Na₂Cu(C₅O₅)₂·6H₂O (P1̄, No. 2) | r2SCAN+rVV10 | effective density of states in the valence band at 300 K: 1.8e+20 cm⁻³ | energy offset ΔE to the next same-spin valence band: 0.09 eV | ΔE to VB top of opposite spin: 0.01 eV
Co₆F₁₁O (C2, No. 5) | r2SCAN+U | effective density of states in the valence band at 300 K: 2e+21 cm⁻³ | energy offset ΔE to the next same-spin valence band: 0.00 eV | ΔE to VB top of opposite spin: 0.03 eV
Cl₆NiRbRh (P312, No. 149) | r2SCAN+U+rVV10 | effective density of states in the valence band at 300 K: 1e+21 cm⁻³ | energy offset ΔE to the next same-spin valence band: 0.00 eV | ΔE to VB top of opposite spin: 0.00 eV
Fe₂GdMgO₆ (P1, No. 1) | r2SCAN+U | effective density of states in the valence band at 300 K: 8.1e+19 cm⁻³ | energy offset ΔE to the next same-spin valence band: 0.20 eV | ΔE to VB top of opposite spin: 0.02 eV
Br₆KTlU (P3̄1c, No. 163) | r2SCAN+U | effective density of states in the valence band at 300 K: 2.3e+20 cm⁻³ | energy offset ΔE to the next same-spin valence band: 0.00 eV | ΔE to VB top of opposite spin: 0.64 eV
double perovskite MnNiO₆Tb₂ | r2SCAN+U | effective density of states in the valence band at 300 K: 5.9e+19 cm⁻³ | energy offset ΔE to the next same-spin valence band: 0.00 eV | ΔE to VB top of opposite spin: 0.42 eV
AgF₄Mn (P2₁/c, No. 14) | r2SCAN+U | effective density of states in the valence band at 300 K: 1.1e+20 cm⁻³ | energy offset ΔE to the next same-spin valence band: 0.35 eV | ΔE to VB top of opposite spin: 0.15 eV
Br₇Mn₃S (P3, No. 143) | r2SCAN+U+rVV10 | effective density of states in the valence band at 300 K: 3.3e+19 cm⁻³ | energy offset ΔE to the next same-spin valence band: 0.01 eV | ΔE to VB top of opposite spin: 0.50 eV
double perovskite MoO₆Sr₂Y | r2SCAN+U | effective density of states in the valence band at 300 K: 1.4e+20 cm⁻³ | energy offset ΔE to the next same-spin valence band: 0.00 eV | ΔE to VB top of opposite spin: 1.85 eV
Gd₂O₇Ti₂ (Cmc2₁, No. 36) | DFT-r2SCAN | effective density of states in the valence band at 300 K: 3e+20 cm⁻³ | energy offset ΔE to the next same-spin valence band: 0.04 eV | ΔE to VB top of opposite spin: 0.18 eV
F₆NiSrZn (P3̄1c, No. 163) | r2SCAN+U | effective density of states in the valence band at 300 K: 3.7e+21 cm⁻³ | energy offset ΔE to the next same-spin valence band: 0.00 eV | ΔE to VB top of opposite spin: 0.08 eV
Mn3In2Sb3O14 (C2/m) | r2SCAN+U | effective density of states in the valence band at 300 K: 6.2e+19 cm⁻³ | energy offset ΔE to the next same-spin valence band: 0.57 eV | ΔE to VB top of opposite spin: 0.45 eV
AtBr₅Fr₂Nb (I4mm, No. 107) | r2SCAN+rVV10 | effective density of states in the valence band at 300 K: 2.8e+19 cm⁻³ | energy offset ΔE to the next same-spin valence band: 1.52 eV | ΔE to VB top of opposite spin: 1.05 eV
B₃Ba₃GdO₉ (R3̄, No. 148) | DFT-r2SCAN | effective density of states in the valence band at 300 K: 7.6e+20 cm⁻³ | energy offset ΔE to the next same-spin valence band: 0.00 eV | ΔE to VB top of opposite spin: 0.06 eV
Ac₂PuSe₆Tl₃ (C2/m, No. 12) | r2SCAN+rVV10 | effective density of states in the valence band at 300 K: 5e+20 cm⁻³ | energy offset ΔE to the next same-spin valence band: 0.00 eV | ΔE to VB top of opposite spin: 0.19 eV
F₆NiPt (P3̄1c, No. 163) | r2SCAN+U | effective density of states in the valence band at 300 K: 4.2e+20 cm⁻³ | energy offset ΔE to the next same-spin valence band: 0.00 eV | ΔE to VB top of opposite spin: 0.09 eV
Ra₂S₆U (P4₂/nmc, No. 137) | r2SCAN+rVV10 | effective density of states in the valence band at 300 K: 1.5e+20 cm⁻³ | energy offset ΔE to the next same-spin valence band: 0.00 eV | ΔE to VB top of opposite spin: 0.95 eV
Cl₅MnRb₂ (I4mm, No. 107) | r2SCAN+U+rVV10 | effective density of states in the valence band at 300 K: 4.3e+19 cm⁻³ | energy offset ΔE to the next same-spin valence band: 0.50 eV | ΔE to VB top of opposite spin: 0.64 eV
Cl₈H₂PuSr (C2/m, No. 12) | r2SCAN+rVV10 | effective density of states in the valence band at 300 K: 2.2e+20 cm⁻³ | energy offset ΔE to the next same-spin valence band: 0.00 eV | ΔE to VB top of opposite spin: 0.52 eV
Cr₂Fe₃O₂₄P₆Ti (P1, No. 1) | r2SCAN+U | effective density of states in the valence band at 300 K: 7e+20 cm⁻³ | energy offset ΔE to the next same-spin valence band: 1.18 eV | ΔE to VB top of opposite spin: 2.41 eV
Cs₂F₆MoNa (Fm3̄m, No. 225) | r2SCAN+U | effective density of states in the valence band at 300 K: 2.7e+21 cm⁻³ | energy offset ΔE to the next same-spin valence band: 0.00 eV | ΔE to VB top of opposite spin: 3.00 eV
Bi6MgNb3O18 (P1) | DFT-r2SCAN | effective density of states in the valence band at 300 K: 3.1e+20 cm⁻³ | energy offset ΔE to the next same-spin valence band: 0.03 eV | ΔE to VB top of opposite spin: 0.00 eV
AsCu₂MnO₆ (P1, No. 1) | r2SCAN+U | effective density of states in the valence band at 300 K: 2.3e+20 cm⁻³ | energy offset ΔE to the next same-spin valence band: 0.55 eV | ΔE to VB top of opposite spin: 0.26 eV